First-principles data

Within optB86b-vdW, Sn<sub>3</sub>Se<sub>4</sub> (R-3m) is found to have a D<sub>calc</sub> of 5.98 g cm⁻³, an E<sub>hull</sub> (compound itself excluded from the hull) of 12 meV/atom and a N(E<sub>F</sub>) of 0.48 per eV per atom. Pd5AgP (P4/mmm) was studied in DFT (r2SCAN), where its maximum phonon frequency equals 322 cm⁻¹, its average phonon frequency equals 153 cm⁻¹, its Debye temperature from the mean phonon frequency equals 294 K, its width of the largest phonon bandgap equals 44 cm⁻¹, its E<sub>ZPE</sub> equals 28.5 meV/atom and its c<sub>V</sub>(298 K) equals 0.247 J g⁻¹ K⁻¹. Mn2Fe5GaN8 (I-4m2) (double counting: following, bands: r2scan, kelvin: 600) was studied in r2SCAN+DMFT at 600 K, where its magnetic-ion contribution to the states at the poorer edge of the DMFT gap (0 if there is no gap or a wide band sets it) equals 0.00 %. Within DFT (r2SCAN), CeNi5 (P6/mmm) is found to have a volume dependence of the magnetic moment, ∂ln m/∂ln V of 3.10 and a hydrostatic bulk modulus of 161 GPa. MgGa<sub>3</sub> (Pm-3m) was studied in DFT (r2SCAN), where its N_4s(E<sub>F</sub>) of Ga in states/(eV·Ga atom) equals 0.10 and its N_4p(E<sub>F</sub>) of Ga in states/(eV·Ga atom) equals 0.25. Sr2(CN2)Cl2 (C2/m) was studied in DFT (r2SCAN), where its D<sub>calc</sub> equals 3.20 g cm⁻³, its E<sub>hull</sub> (compound itself excluded from the hull) equals -38 meV/atom and its energy of cohesion equals 5.16 eV atom⁻¹. Within r2SCAN+rVV10, P-4m2 HgCdTe<sub>2</sub>(100) [zincblende (110)] with a F-43m zinc sulfide (110) overlayer is found to have a separation work of 0.260 J m⁻², a minimum interfacial distance of 2.64 Å and an interfacial dipole energy of 0.410 eV. Within r2SCAN+rVV10, Sb<sub>2</sub>Si<sub>3</sub>O<sub>9</sub> (P6<sub>3</sub>/m) is found to have a closest Si–O contact distance of 1.61 Å and a closest Sb–O contact distance of 1.99 Å. V substituting for Pd in L12 PdCu3 (Pm-3m) (1 in 8) was studied in DFT (r2SCAN), where its energy of substitution equals 1.15 eV. RbKPdP2 (Cmc21) was studied in TASK, where its computed TASK lowest direct band gap minus fundamental band gap equals 0.20 eV. Within r2SCAN with HSE06 band edges, P on Si's site in Ag2HgSiS4 (I-42m) (in the growth that favours it most) is found to have a defect formation energy at mid-gap of 0.30 eV. MgZnNi<sub>4</sub>O<sub>8</sub> (C2/m) was studied in r2SCAN+U shifted to the HSE06 gap, where its computed onset energy in excess of the band gap E<sub>g</sub> equals 0.70 eV, its direct absorption edge (α = 10 μm⁻¹) equals 3.24 eV, its absorption coefficient at 589 nm from direct transitions equals 0.00 per μm and its theoretical maximum power conversion efficiency of a 0.5 μm thick solar cell from direct absorption equals 8.5 %. Within DFT (r2SCAN), Rh2Pt6Zn (P42/mnm) is found to have a ρλ figure of merit along the worst transport axis of 8.44 ×10⁻¹⁶ Ω m². Within HSE03, HfMn<sub>2</sub>Cu<sub>3</sub> (P4/mmm) (remark: doubtful: it relaxed to a cell whose proportions differ from the given one's by over 8%) is found to have a computed energy band gap of 0.00 eV. Cs<sub>2</sub>CmBr<sub>6</sub> (P-3m1) was studied in r2SCAN+rVV10, where its computed energy band gap equals 0.00 eV. Within DFT (r2SCAN), La<sub>6</sub>Au<sub>5</sub>In (Immm) is found to have a ρλ figure of merit along the worst transport axis of 20.5 ×10⁻¹⁶ Ω m².